Computed values

Within r²SCAN, Ta4Nb4Au (I4/mmm) is found to have a Nb-site V_zz of 6.67 ×10²¹ V/m² and a quadrupole asymmetry parameter for niobium of 0.28.
Within HSE06, YSeF (Cmcm) is found to have a calculated band gap of 3.36 eV.
Within r²SCAN, AlSr2Si2 (C2/m, #12) is found to have an average QTAIM atomic volume of Sr of 20.9 Å³, an average QTAIM atomic volume of Al of 18.2 Å³ and an average QTAIM atomic volume of Si of 35.5 Å³.
Within r²SCAN, CuTi2B2 (Cmmm, #65) is found to have a number of electrons in occupied 3d states per Ti atom of 2.9, a mean energy of the filled titanium 3d states measured from the Fermi level of -2.12 eV, a number of electrons in occupied 3d states per Cu atom of 9.6, a mean energy of the filled copper 3d states measured from the Fermi level of -3.46 eV, a number of electrons in occupied 2p states per B atom of 2.7 and a mean energy of the filled boron 2p states measured from the Fermi level of -4.03 eV.